DFT results

crystal, space group, case, functional, remark, result
monoclinic lanthanum vanadium nitride La2V2N3, C2/m, -, r2SCAN meta-GGA, -, total magnetic moment per atom 0.00 μB/atom
2H-copper(I) gallium oxide, -, -, r2SCAN meta-GGA, -, hole Fröhlich polaron binding energy 176 meV; electron polaron binding energy (Fröhlich model) 54 meV
monoclinic Ag2ZnSnSe2S2, C2, (110) surface plane, r2SCAN+rVV10, -, surface energy 0.49 J/m2
monoclinic Ge(TeO3)2, P2_1/c, tellurium self-interstitial (Te_i), r2SCAN with HSE06 band edges, further charges may be stable, "PL FWHM (300 K, electron capture, initial charge +1) 0.48 eV"